Calculated properties

| Formula | Symmetry | Theory | Remark | Result |
|---|---|---|---|---|
| FeI3O9 | P6_3 | PET-OMat-S (machine-learned potential) | not the ground state | volume of the unit cell 407.3 Å³; number of formula units Z 2 |
| CuAu-type CuInTe2 | - | DFT (PBE) | - | conventional cell volume (4 atoms) 125.3 Å³ |